HSE run on Cs₂CdBr₆ (P2/m) finished: calculated least direct gap = 2.90 eV
HSE run on NaBiSe2 (R-3m) finished: calculated least direct gap = 1.83 eV
HSE run on HgPtSe₃ (P3̄1c) finished: calculated least direct gap = 1.54 eV
HSE run on TaTeCl (P31m) finished: calculated least direct gap = 0.92 eV
HSE run on Rb₂HgPdCl₆ (I4/mmm) finished: calculated least direct gap = 2.16 eV, calculated band gap with spin-orbit coupling = 1.87 eV
r²SCAN run on Ni₂SeS (P6̄m2) finished: calculated least direct gap = 0.83 eV
r²SCAN run on NASICON-type RbSn₂(PO₄)₃ finished: calculated least direct gap = 4.53 eV
HSE run on Ba₂VSeS₄ (P1̄) finished: calculated least direct gap = 2.06 eV
HSE run on NaAlC (Pnma) finished: calculated least direct gap = 3.19 eV, density = 2.91 g/cm³
r²SCAN run on LaHf2NbO8 (P2), no spin finished: calculated least direct gap = 4.17 eV
HSE run on Li₂MgH₄ (I4/mmm) finished: calculated least direct gap = 5.20 eV
HSE run on CsCa(N3)Cl2 (Pnma) finished: calculated least direct gap = 6.03 eV